DFT results

RhCa4O6 [R-3c, No. 167], T = 600 K; r2SCAN meta-GGA; wavenumber below which modes carry 50% of the heat in a polycrystal with 100 nm grains: 94 cm⁻¹; wavenumber below which modes carry 90% of the heat in a polycrystal with 100 nm grains: 302 cm⁻¹
SnBi3 [R-3m]; r²SCAN+rVV10; cell volume per atom: 33.4 Å³ per atom
Mn2Si3O8 [P-4, No. 81]; r2SCAN meta-GGA; largest site-resolved magnetic moment: 3.96 μ_B; Js: 0.00 T; energy of the lowest non-ferromagnetic order relative to the ferromagnetic state: -232 meV per magnetic atom
non-crystalline ZrO2-SiO2 (molar ratio 67:33); r²SCAN+rVV10 (remark: a learned potential made the glass; this method failed its lab check; its conductivities tend to be low); thermal conductivity at 100 K from Allen-Feldman theory: 0.428 W m-1 K-1; thermal conductivity at 150 K from Allen-Feldman theory: 0.594 W m-1 K-1; thermal conductivity at 200 K from Allen-Feldman theory: 0.711 W m-1 K-1; thermal conductivity at 250 K from Allen-Feldman theory: 0.794 W m-1 K-1; thermal conductivity at 400 K from Allen-Feldman theory: 0.931 W m-1 K-1; thermal conductivity at 500 K from Allen-Feldman theory: 0.975 W m-1 K-1
Ni3PtSi4 [P2_1/m, No. 11]; DFT (PBEsol); DOS near EF (about ±0.4 eV): 0.286 states/eV per atom
CH7F5N6O2S [P-1, No. 2], P = 2 GPa; rVV10; calculated min. direct gap: 2.500 eV
monoclinic arsenic telluride (001) with a γ-Sr2GeSe4(100) overlayer, fit 2; r²SCAN+rVV10; work of separation W_sep: 0.438 J/m²; minimum atom–atom distance between film and substrate: 2.59 Å; interfacial dipole: -1.06 eV
C5N4 [R3c, No. 161]; r²SCAN+rVV10; shear elastic modulus: 9 GPa; elastic modulus: 22 GPa
CoAcNaO4 [P2_1/m, No. 11]; r²SCAN+U; conduction-band effective mass: 23.00 m0
CdMg2BN3 [P6_3/mmc, No. 194]; r2SCAN meta-GGA; softest optical mode frequency at q = 0 (negative if unstable): 38.02 cm⁻¹
Bi2AgPd9 [P4/mmm, No. 123]; DFT (PBEsol); compression modulus: 162 GPa
Zn2BaO3(011) surface [Immm, No. 71]; DD-RSH-CAM, as a correction to r²SCAN (remark: about 1.4 eV more on a face of like energy); surface IP (DD-RSH-CAM): 4.55 eV; surface DD-RSH-CAM electron affinity: 0.14 eV
Cr5SnS8 [Cm]; r2SCAN meta-GGA; calculated density: 4.05 g/cm^3
ordered Mg0.25Hg0.75Se [P-43m, No. 215]; r²SCAN+rVV10; calculated density: 6.93 g/cm^3; decomposition energy ΔEd (compound minus competing phases): 37 meV atom⁻¹; cohesive energy: 2.38 eV/atom
SnBeAg2Se4(110) surface [I-4, No. 82], outermost layer AgBeSe2, subsurface Se and, on the other side, outermost layer Se, subsurface AgSn; r²SCAN+rVV10; mean surface energy γ: 0.61 J/m²; isotropic part of the mean tensile surface stress: 0.6 N/m
Be2KF5 [C2, No. 5]; r2SCAN meta-GGA; energy above the hull (EAH): 0.0 meV atom⁻¹; cohesive energy: 5.04 eV/atom; calculated density: 2.44 g/cm^3